Calculations on LiZn(CO₃)(OH) in Pmn2₁ with r2SCAN yield an elastic constant (C44) of 23.6 GPa, an elastic constant (C55) of 5.5 GPa and an elastic constant (C66) of 7.5 GPa. With r2SCAN, we obtain for WRh₂Pt in Amm2 an elastic constant (C44) of 138 GPa, an elastic constant (C55) of 106 GPa and an elastic constant (C66) of 104 GPa. Calculations on NbRhP in Pnma with r2SCAN yield an elastic constant (C44) of 98.8 GPa, an elastic constant (C55) of 84.2 GPa and an elastic constant (C66) of 126 GPa. Calculations on La₃Au₂Sb₃ in P6₃/mmc with r2SCAN+rVV10 yield an elastic constant (C11) of 124 GPa, an elastic constant (C12) of 59.3 GPa, an elastic constant (C13) of 45.2 GPa, an elastic constant (C33) of 91.3 GPa and an elastic constant (C44) of 49.0 GPa. Calculations on GeSi15 in P1 with r2SCAN yield an elastic constant (C44) of 56.5 GPa, an elastic constant (C55) of 76.9 GPa, an elastic constant (C66) of 74.6 GPa, an elastic constant (C14) of -5.0 GPa, an elastic constant (C15) of -8.4 GPa and an elastic constant (C16) of -10.6 GPa. With r2SCAN+rVV10, we obtain for PdSe₂ in P2₁/c an elastic constant (C44) of 49.1 GPa, an elastic constant (C55) of 21.2 GPa, an elastic constant (C66) of 10.4 GPa, an elastic constant (C15) of -4.8 GPa, an elastic constant (C25) of 6.6 GPa and an elastic constant (C35) of -44.3 GPa. With r2SCAN, we obtain for In2WO6 in P212121 an elastic constant (C11) of 208 GPa, an elastic constant (C12) of 127 GPa, an elastic constant (C13) of 129 GPa, an elastic constant (C22) of 266 GPa, an elastic constant (C23) of 123 GPa and an elastic constant (C33) of 270 GPa. Calculations on Sr₃Ni₄Ge₄ in Immm with r2SCAN yield an elastic constant (C11) of 148 GPa, an elastic constant (C12) of 42.4 GPa, an elastic constant (C13) of 65.2 GPa, an elastic constant (C22) of 116 GPa, an elastic constant (C23) of 53.3 GPa and an elastic constant (C33) of 144 GPa. With r2SCAN, we obtain for La3Mg2Ni4 in C2/m an elastic constant (C11) of 81.4 GPa, an elastic constant (C12) of 61.4 GPa, an elastic constant (C13) of 36.7 GPa, an elastic constant (C22) of 81.0 GPa, an elastic constant (C23) of 60.6 GPa and an elastic constant (C33) of 67.4 GPa. Calculations on GeF₂ in P2₁2₁2₁ with r2SCAN+rVV10 yield an elastic constant (C11) of 23.2 GPa, an elastic constant (C12) of 20.2 GPa, an elastic constant (C13) of 7.9 GPa, an elastic constant (C22) of 45.9 GPa, an elastic constant (C23) of 10.8 GPa and an elastic constant (C33) of 40.4 GPa. Calculations on IrZnGe₂ in Cmcm with r2SCAN yield an elastic constant (C44) of 49.5 GPa, an elastic constant (C55) of 95.4 GPa and an elastic constant (C66) of 37.8 GPa. With r2SCAN, we obtain for La₂ScSnC in P4/mmm an elastic constant (C11) of 148 GPa, an elastic constant (C12) of 23.0 GPa, an elastic constant (C13) of 44.4 GPa, an elastic constant (C33) of 152 GPa, an elastic constant (C44) of 55.5 GPa and an elastic constant (C66) of 26.1 GPa. With r2SCAN, we obtain for Mn₃CoRh₂As₃ in Amm2 an elastic constant (C11) of 182 GPa, an elastic constant (C12) of 86.6 GPa, an elastic constant (C13) of 79.3 GPa, an elastic constant (C22) of 239 GPa, an elastic constant (C23) of 89.9 GPa and an elastic constant (C33) of 195 GPa. Calculations on Pr₃Ag₄Sn₄ in Immm with r2SCAN yield an elastic constant (C11) of 134 GPa, an elastic constant (C12) of 57.5 GPa, an elastic constant (C13) of 42.1 GPa, an elastic constant (C22) of 121 GPa, an elastic constant (C23) of 45.8 GPa and an elastic constant (C33) of 140 GPa. With r2SCAN, we obtain for FeCr₂Te₄ in C2/m an elastic constant (C11) of 75.0 GPa, an elastic constant (C12) of 24.4 GPa, an elastic constant (C13) of 25.7 GPa, an elastic constant (C22) of 100 GPa, an elastic constant (C23) of 40.5 GPa and an elastic constant (C33) of 85.4 GPa. Calculations on Ca₄Mg₃Cu in P4/mmm with r2SCAN yield an elastic constant (C11) of 47.1 GPa, an elastic constant (C12) of 15.2 GPa, an elastic constant (C13) of 26.0 GPa, an elastic constant (C33) of 31.9 GPa, an elastic constant (C44) of 25.1 GPa and an elastic constant (C66) of 11.7 GPa. Calculations on KSi2P3 in C2/c with r2SCAN yield an elastic constant (C46) of 0.0 GPa. Calculations on LaCuGa₂Al in I4̄m2 with r2SCAN yield an elastic constant (C11) of 158 GPa, an elastic constant (C12) of 41.4 GPa, an elastic constant (C13) of 62.2 GPa, an elastic constant (C33) of 143 GPa, an elastic constant (C44) of 62.7 GPa and an elastic constant (C66) of 54.8 GPa. Calculations on SrCuScTe₃ in P2₁/m with r2SCAN+rVV10 yield an elastic constant (C46) of -0.6 GPa. With r2SCAN+rVV10, we obtain for C₁₄H₁₆AuS₆ in P1̄ an elastic constant (C24) of 0.1 GPa, an elastic constant (C25) of -1.1 GPa, an elastic constant (C26) of -1.5 GPa, an elastic constant (C34) of 0.0 GPa, an elastic constant (C35) of -4.4 GPa and an elastic constant (C36) of 1.8 GPa. Calculations on BaBi₂S₄ in Cmcm with r2SCAN+rVV10 yield an elastic constant (C44) of 19.7 GPa, an elastic constant (C55) of 24.8 GPa and an elastic constant (C66) of 44.4 GPa. With r2SCAN+rVV10, we obtain for C₂₈H₂₈CoN₂O₁₂ in P1̄ an elastic constant (C44) of 30.6 GPa, an elastic constant (C55) of 9.4 GPa, an elastic constant (C66) of 12.9 GPa, an elastic constant (C14) of -3.4 GPa, an elastic constant (C15) of -0.3 GPa and an elastic constant (C16) of -3.7 GPa. Calculations on Hf₃SiO₈ in I4̄2m with r2SCAN (remark: elastically unstable) yield an elastic constant (C11) of 365 GPa, an elastic constant (C12) of 263 GPa, an elastic constant (C13) of 137 GPa, an elastic constant (C33) of 368 GPa, an elastic constant (C44) of -5.9 GPa and an elastic constant (C66) of 107 GPa. With r2SCAN+U, we obtain for K₆Co₂O₇ in P2₁/c an elastic constant (C46) of 1.3 GPa.